Q: What does BEEF-vdW give for CuPt4Ni3 (I4/mmm, no. 139) (remark: another spin order may be lower)?
A: The net magnetic moment is 3.50 μB per formula unit.